First-principles data

Calculations on CdHgSTe in P3m1 with PET-MAD-S 1.6+D3(BJ) (machine-learned potential) yield a volume of the unit cell of 119.6 Å³, a number of formula units Z of 1 and a volume per atom of 29.91 Å³.